crystal	space group	method	result
copper(II) sulfide	P42/mmc	r²SCAN	unit-cell volume 71.35 Å³; number of atoms in the cell 4
BaLa2Nb2O9	I4/mmm	MACE-MPA-0+D3(BJ) (machine-learned potential)	unit cell volume (Z = 2) 404.0 Å³; volume per atom 14.43 Å³
SnSeO	P31	r²SCAN	cell volume 228.1 Å³; number of formula units Z 3
Pb4CdS2Se3	R3m	PET-MAD-S 1.6 (machine-learned potential)	unit cell volume (hexagonal axes) 808.8 Å³; number of atoms in the cell 30
Ti6Y2N	P-3m1	r²SCAN	unit cell volume 170.3 Å³; number of atoms in the cell 9
MnW3B8	Pm	GGA-PBEsol	cell volume (Z = 1) 104.9 Å³
CeNH	R-3m	r2SCAN+rVV10	cell volume (hexagonal axes, 18 atoms) 246.6 Å³
InGa2PAs2	P3m1	r²SCAN	cell volume (6 atoms) 142.5 Å³
BaCa4Cd	P4/mmm	GGA-PBEsol	volume of the conventional unit cell 231.3 Å³; number of atoms in the cell 6
Li5Zn2Al5H4	R-3m	r2SCAN+rVV10	unit cell volume (hexagonal axes) 563.0 Å³; number of atoms in the cell 48
ordered CdSe0.25S0.25Te0.5	P4/mmm	PET-OMat-S (machine-learned potential)	unit cell volume (8 atoms) 206.1 Å³; volume per atom 25.77 Å³
AuCuSn2	Pnnm	MACE-MPA-0 (machine-learned potential)	conventional cell volume 173.5 Å³; number of atoms in the cell 8